Calculated properties

We ran r²SCAN on Sr₄Zn₃In [Pmm2] and found that its color coordinate L* is 75, its a* is 4, its color parameter b* is -2 and its CIELAB chroma C* is 5.

When Co2ZnIn [Pmmm] is calculated with r²SCAN, the color coordinate L* is 72, the a* is -3, the color parameter b* is -1 and the CIELAB chroma C* is 3.

We ran r²SCAN on Ca₃ZnAl₄ [Pmmn] and found that its color coordinate L* is 80, its a* is -1, its color parameter b* is 3 and its CIELAB chroma C* is 3.

When La₄Te₇ [P-42m] is calculated with r2SCAN+rVV10, the color coordinate L* is 60, the a* is 1, the color parameter b* is -10 and the CIELAB chroma C* is 10.

When Y₄Sb₃Se [Cmmm] is calculated with r2SCAN+rVV10, the color coordinate L* is 67, the a* is -2, the color parameter b* is 0.00 and the CIELAB chroma C* is 2.

When Ta₄WGeB₂ [I4/mcm] is calculated with r²SCAN, the color coordinate L* is 76, the a* is 1, the color parameter b* is 1 and the CIELAB chroma C* is 2.

When PdPt₂Sn₆ [P-3m1] is calculated with r²SCAN, the color coordinate L* is 83, the a* is -2, the color parameter b* is 0.00 and the CIELAB chroma C* is 2.

We ran r²SCAN on ZrCrAl₅ [P4/mmm] and found that its color coordinate L* is 74, its a* is 0.00, its color parameter b* is -1 and its CIELAB chroma C* is 1.

We ran r²SCAN on Sr3Cu2Ge4 [C2/m] and found that its color coordinate L* is 71, its a* is -3, its color parameter b* is 2 and its CIELAB chroma C* is 3.

We ran r²SCAN on Zr₄PdPt [Cmmm] and found that its color coordinate L* is 82, its a* is 1, its color parameter b* is 2 and its CIELAB chroma C* is 2.

We ran r²SCAN on W₂Pd₃Pt₄ [C2/m] and found that its color coordinate L* is 82, its a* is 1, its color parameter b* is -6 and its CIELAB chroma C* is 6.

When La₂ZnIn₃ [Fmmm] is calculated with r²SCAN, the color coordinate L* is 76, the a* is 4, the color parameter b* is 3 and the CIELAB chroma C* is 5.

When Ca₂Au [Pnma] is calculated with r²SCAN, the color coordinate L* is 87, the a* is -2, the color parameter b* is 2 and the CIELAB chroma C* is 3.

We ran r²SCAN on AgAu₅Zn₄ [P4/mmm] and found that its color coordinate L* is 89, its a* is 4, its color parameter b* is 9 and its CIELAB chroma C* is 10.

We ran r²SCAN on Co3NiRh4 [I4/mmm] and found that its color coordinate L* is 86, its a* is 1, its color parameter b* is 1 and its CIELAB chroma C* is 1.

We ran r²SCAN on TiTa₅Mn₄ [P4/mmm] and found that its color coordinate L* is 80, its a* is 0.00, its color parameter b* is -1 and its CIELAB chroma C* is 1.